## MgIn₂Te₃ (P3m1, trigonal)
r²SCAN+rVV10 results
unit cell volume: 212.5 Å³
number of atoms in the cell: 6

## TaCu8 (I4/mmm)
SevenNet-0 (machine-learned potential) results
volume of the conventional unit cell (18 atoms): 225.5 Å³
volume per atom: 12.53 Å³

## UCuPO (P4/nmm, tetragonal)
MACE-MPA-0 (machine-learned potential) results
unit cell volume (Z = 2): 117.8 Å³
volume per atom: 14.72 Å³

## Zr₆CoSe₂ (P6̄2m, hexagonal)
optPBE-vdW results
volume of the unit cell: 176.8 Å³
number of formula units Z: 1

## K₂MnI₆ (P2₁/c, monoclinic)
DFT (r2SCAN) results
unit-cell volume: 705.2 Å³
number of formula units Z: 2

## W2MoCrC3N (P1)
DFT (r2SCAN) results
remark: doubtful: the cells may be in different spin or electronic states, so their differences needn't come from the stated change
cell volume V (24 atoms): 235.9 Å³

## B2 DyAl
DFT (r2SCAN) results
cell volume: 46.02 Å³
number of formula units Z: 1

## BaHgCrF4 (P4/nmm)
r²SCAN+U results
unit cell volume: 330.5 Å³
number of formula units Z: 2

## CTe₂ (carbon ditelluride) (Pnma, orthorhombic)
rVV10 results
unit cell volume: 401.9 Å³
number of formula units Z: 4
volume per atom: 33.49 Å³

## Ti₂O (dititanium monoxide) (P3̄1m, trigonal)
DFT (r2SCAN) results
conventional cell volume (9 atoms): 108.6 Å³
volume per atom: 12.07 Å³

## Sc₂PtCu₂ (I4/mmm, tetragonal)
hybrid DFT (HSE06) results
unit cell volume (10 atoms): 162.6 Å³

## Cu₂CdGeSeSTe₂ (Cm, monoclinic)
MACE-MPA-0 (machine-learned potential) results
volume of the unit cell (16 atoms): 412.8 Å³